Compound & Space group & Method & Result \\
\hline
Ti$_{4}$C$_{2}$GeZn & P$\bar{6}$m2 & r²SCAN & mass per unit volume 5.436 g/cm^3; mean nearest-neighbour distance 2.281 Å; unit-cell edge length a 3.066 Å; c 13.26 Å; mean Zn-site bond distance (CN = 12) 2.958 Å \\
ZrSb(PO4)3 & R3c & r²SCAN & mass per unit volume 3.38 g/cm^3 \\
C$_{7}$H$_{8}$ClNOZn & P2$_{1}$2$_{1}$2$_{1}$ & r2SCAN+rVV10 & mass per unit volume 1.86 g/cm^3 \\